Simulation summary

r²SCAN gives thorium hafnium nitride (ThHf₂N₂) (space group R3̄m) a magnetic moment of 0.00 μB per formula unit.